According to r2SCAN, scandium sesquiselenide (Sc2Se3) [#71] has an average electron effective mass of 0.49 m_e.
At the r²SCAN+rVV10 level, a (111)-oriented surface of Li2CdSb [#225] shows a γ_surf of 0.50 J m-2.
According to revTPSS, Sr2Cu3AgTe4 [#21] has an average electron effective mass of 0.24 m_e.
According to r2SCAN, In3BN2As2 [Cm] (on the lattice of Ga3BN2As2) has a lowest optical phonon frequency at Γ (imaginary shown as negative) of -85.38 cm-1.
At the r2SCAN level, La4Y5Sc2 [#12] shows a logarithmic derivative of the magnetic moment with respect to volume of 2.94 and a bulk modulus −V(∂P/∂V) of 33.5 GPa.
According to r²SCAN+U, Sr3Ca5Mn8O21 [P1] has a DOS at the Fermi level of 0.099 per eV per atom.
At the r2SCAN level, Sr2Pt4Ge3Sb [#115] shows a Sr 4d contribution to N(E_F) in states per eV per Sr atom of 0.37, a Pt 5d contribution to N(E_F) in states per eV per Pt atom of 0.32, a Ge 4s contribution to N(E_F) in states per eV per Ge atom of 0.072, a Ge 4p contribution to N(E_F) in states per eV per Ge atom of 0.47, a Sb 5s contribution to N(E_F) in states per eV per Sb atom of 0.050 and a Sb 5p contribution to N(E_F) in states per eV per Sb atom of 0.33.
At the r²SCAN+rVV10 shifted to the HSE06 gap level, SrSiAs2 [#15] shows a refractive index at 589 nm normal to the ab plane of 3.40, a n (E ∥ b, λ = 589 nm) of 3.50 and a refractive index n along [100] at λ = 589 nm of 3.51.
At the r2SCAN level, La3Zn2Ga9 [#71] shows a stiffness matrix element C44 of 50.7 GPa, a stiffness matrix element C55 of 51.8 GPa and a stiffness matrix element C66 of 56.2 GPa.
At the r2SCAN level, Sc5HfAl2 [#55] shows a stiffness matrix element C44 of 62.8 GPa, a stiffness matrix element C55 of 64.6 GPa and a stiffness matrix element C66 of 36.2 GPa.
According to r2SCAN, BaYF5 [P4/mmm] (-2.25% biaxial strain in the (001) plane) (remark: without LO-TO splitting) has a maximum zone-center phonon frequency (no LO-TO splitting) of 438 cm-1.
At the r²SCAN+rVV10 level, Sc2Se3(001) grown on CuInS2(110) shows an interfacial work of separation of 1.16 J m-2, a minimum distance across the interface d_min of 2.56 Å and an interfacial dipole energy of -0.264 eV.
At the r2SCAN level, Ba4Pd2Au [#122] shows a ΔH_f of -0.58 eV atom⁻¹.
At the r2SCAN level, LaCoNi2 [#160] shows a L* (CIELAB colour) of 80, a CIELAB a* of 1, a CIELAB b* (+ yellow, − blue) of 2 and a colour coordinate C* (CIELAB) of 3.
At the r2SCAN level, scandium pyrosilicate (Sc2Si2O7) [#14] shows a r2SCAN work of adhesion to Ag(001) of 0.26 J m-2, a r2SCAN interface energy with Ag(001) of 1.83 J m-2 and a r2SCAN wetting ratio with Ag(001) of 0.13.
According to r2SCAN, Mg3Rh2PdIn3 [#189] has a σ_abs/V for a small spherical nanoparticle in water at λ = 400–700 nm of 20 μm²/μm³ and a σ_abs/V for a small spherical nanoparticle in water at λ = 700–1350 nm of 5.4 μm²/μm³.
According to r²SCAN+rVV10, InZr4Te8 [#166] has an ε_1 at 633 nm of 2.0 and an imaginary permittivity ε″ at 633 nm of 8.4.
According to r²SCAN+U+rVV10, NiTeO4 [#10] has an average nickel spin moment with its induced spin polarisation included of 2 μ_B.
According to r²SCAN+rVV10, La4Bi3 [I-43d] has a logarithmic derivative of the magnetic moment with respect to volume of 2.72 and a bulk modulus −V(∂P/∂V) of 52.3 GPa.
According to PBEsol, MgZr4Cu [#123] has a DOS within ~0.4 eV of E_F of 0.838 states/eV per atom.
At the r2SCAN level, Ag3AuSeS [#199] shows an average electron effective mass of 0.23 m_e.
According to r²SCAN+rVV10 shifted to the HSE06 gap, SrBrCl [#11] has a long-wavelength index of refraction of 1.72, an optical permittivity ε_opt of 2.97, a 589 nm refractive index of 1.75, a long-wavelength birefringence of 0.007, a birefringence value (Δn) at λ = 589 nm of 0.008 and an Abbe's number of 41.
According to SCAN, RuAl2 [#139] has a reflectivity R(λ = 589 nm) of 43.75 %, a 589 nm refractive index of 4.699, an imaginary part of the refractive index at 589 nm of 0.968, a 193 nm refractive index of 2.276 and an imaginary part of the refractive index at 193 nm of 2.493.
According to r2SCAN, TaCoSi2 [P1] (remark: the magnetic order is undecided) has a maximum local magnetic moment of 0.08 μ_B, a net magnetization of 0.00 T, a magnitude of the spin polarization at the Fermi level of 0.00 % and a magnetic energy difference ΔE = E_other − E_FM (lowest-energy other order) of 0.0 meV per magnetic atom.